Computed values

Li2Ti3Pd2AuInAl2 (space group Imm2, no. 44) | HSE06 | unit cell volume: 349.6 Å³ | number of atoms in the cell: 22
Lu3ScIn4 (space group I4/mmm, no. 139) | r2SCAN | unit cell volume (Z = 2): 384.2 Å³ | volume per atom: 24.02 Å³
MgPtAgIn (space group F-43m, no. 216) | rSCAN | unit cell volume: 280.9 Å³ | number of formula units Z: 4
Na3HfV2Se6 (space group C2/m, no. 12) | r2SCAN | unit cell volume: 520.1 Å³ | number of formula units Z: 2
Rh5B2 (space group C2/c, no. 15) | r2SCAN | unit cell volume: 326.5 Å³ | number of formula units Z: 4
Mg6Pd5Sn (space group Immm, no. 71) | PBEsol | unit cell volume: 396.4 Å³ | number of atoms in the cell: 24
TaGe (space group Fm-3m, no. 225) | MACE-MPA-0 (machine-learned potential) | unit cell volume (Z = 4): 143.2 Å³
Fe5Pb (space group P2/m, no. 10) | PBEsol | unit cell volume (6 atoms): 77.11 Å³
MgTi2I6 (space group R-3m, no. 166) | r2SCAN+rVV10 | unit cell volume (hexagonal axes, Z = 3): 905.8 Å³
Mg2Nb2S7 (space group C2/m, no. 12) | PET-OMat-S (machine-learned potential) | unit cell volume: 555.1 Å³ | number of atoms in the cell: 22
Ti2NbBi (space group P4/mmm, no. 123) | PBEsol | unit cell volume: 73.67 Å³ | number of atoms in the cell: 4
Si4Ge3C (space group P-43m) | MACE-MPA-0 (machine-learned potential) | unit cell volume (Z = 1): 146.8 Å³
BeMnSe2 (space group I-42d, no. 122) | PBEsol | unit cell volume: 316.3 Å³ | number of formula units Z: 4
Ruddlesden-Popper strontium orthotitanate | PET-OMat (a learned potential that was trained on PBE), at its own relaxed structure and not DFT's | unit cell volume: 195.3 Å³ | number of atoms in the cell: 14
LaCaNi4In2 (space group P-6m2, no. 187) | PET-OMat-S (machine-learned potential) | unit cell volume (Z = 1): 159.1 Å³
NaBrF6 (space group R-3m, no. 166) | PBEsol | unit cell volume (hexagonal axes, Z = 3): 330.4 Å³
Cu3Cr2IrO6 (space group C2/m) | r2SCAN | unit cell volume (24 atoms): 269.8 Å³ | volume per atom: 11.24 Å³
Si4GeC3 (space group Cm) | PBE | unit cell volume: 205.4 Å³ | number of formula units Z: 2 | volume per atom: 12.84 Å³
NiFe2Se4 (space group C2/m, no. 12) | PBEsol | unit cell volume: 217.0 Å³ | number of atoms in the cell: 14
Rb2SnGeSbBi (space group Cm, no. 8) | PBEsol | unit cell volume: 877.7 Å³ | number of atoms in the cell: 24
Cd2SSe (space group P3m1) | PBE | unit cell volume: 112.6 Å³ | number of formula units Z: 1 | volume per atom: 28.15 Å³
MnCrSe2Br (space group Pnma, no. 62) | r2SCAN+rVV10 | unit cell volume (20 atoms): 438.8 Å³
Bi2CdS4 (space group C2/m, no. 12) | PBE | unit cell volume: 720.2 Å³ | number of atoms in the cell: 28
Cs3MgBr5 (space group I4/mcm, no. 140) | PBEsol | unit cell volume: 1396 Å³ | number of formula units Z: 4 | volume per atom: 38.79 Å³
MoReSe4 (space group Cm, no. 8) | rev-vdW-DF2 | unit cell volume (Z = 2): 243.9 Å³ | volume per atom: 20.33 Å³
PbCdH4 (space group P4/mmm) | LDA | unit cell volume (6 atoms): 70.50 Å³
PdTeSe (space group P21/m, no. 11) | optB86b-vdW | unit cell volume (6 atoms): 133.5 Å³
NaCuSnTe2 (space group Pnma, no. 62) | r2SCAN+rVV10 | unit cell volume (Z = 4): 524.4 Å³
MgBeTe2 (space group Pna21, no. 33) | r2SCAN | unit cell volume: 444.8 Å³ | number of atoms in the cell: 16 | volume per atom: 27.80 Å³
SrSn2Ge2 (space group P-3m1) | SG4 | unit cell volume: 134.4 Å³ | number of atoms in the cell: 5
CsNaPo (space group P4/nmm, no. 129) | PBEsol | unit cell volume: 249.8 Å³ | number of atoms in the cell: 6
α-zirconium | PW91 | unit cell volume: 46.60 Å³ | number of atoms in the cell: 2 | volume per atom: 23.30 Å³